Computed values

film of ZrNi₃ on CdZnTe₂(110)
functional: r2SCAN
interface energy: 0.94 J/m²

SnPd₂Ba in Pmmn, no. 59
functional: r2SCAN
states at Fermi level with spin-orbit coupling: 0.63 per eV per atom

film of Ca₅Ag₃ on SiGe(001)
functional: r2SCAN
interface energy: -0.93 J/m²

MnRu2PdCo2 in P4mm
functional: rVV10
remark: not the ground state
bulk modulus: 174 GPa

KHIBr in Pm, no. 6
functional: r2SCAN+rVV10 shifted to the HSE06 gap
onset of direct absorption at 1 per μm: 4.99 eV
theoretical onset above band gap: 0.16 eV
onset of direct absorption at 10 per μm: 5.30 eV
direct absorption at 589 nm: 0.00 per μm
efficiency of an ideal solar cell 0.5 μm thick by direct absorption: 0.0 %

Zn₃CuLa₃ in Imm2, no. 44
functional: r2SCAN
electrons per atom (filled shells, Zn 3d): 9.9
band centre from the Fermi level (filled shells, Zn 3d): -7.28 eV

Al₅InLa₂ in Amm2, no. 38
functional: r2SCAN
remark: metallic, and in good metals electrons carry most of the heat
bulk over shear modulus: 1.63
longitudinal sound speed: 4.95 km/s
transverse sound speed: 2.88 km/s
mean sound speed: 3.19 km/s
Debye temperature: 333 K
minimum lattice thermal conductivity: 0.73 W/(m K)

rock-salt CeS
functional: MS2
isotropic shear modulus: 45.9 GPa
isotropic Young's modulus: 115 GPa
isotropic Poisson's ratio: 0.254
elastic constant C11: 209 GPa
elastic constant C12: 12.7 GPa
elastic constant C13: 12.7 GPa

ScBa₃Sb₃ in P2₁/c, no. 14
functional: r2SCAN+rVV10
shear modulus: 14.8 GPa
Young's modulus: 38.2 GPa
Poisson ratio: 0.29
density: 4.80 g/cm³
hydrostatic bulk modulus: 30.5 GPa
universal anisotropy index: 0.15

SnLa₂CaN in P4/mmm, no. 123
functional: r2SCAN+rVV10
bulk modulus: 73 GPa

BiCuOTe in P4/nmm, no. 129
functional: r2SCAN
lowest optical phonon at the zone centre (negative if imaginary): 31.13 cm⁻¹

AgHf₆As₂ in P6̄2m, no. 189
functional: r2SCAN
elastic constant (C11): 227 GPa
elastic constant (C12): 90.2 GPa
elastic constant (C13): 110 GPa
elastic constant (C33): 176 GPa
elastic constant (C44): 88.0 GPa